DFT results

| Formula | Space group | Method | Spin-spiral twist rate from the generalised Bloch theorem [° per nm] |
|---|---|---|---|
| Ni3Zn3Cd2Mg13O21 | Cm | LDA+U | 291 |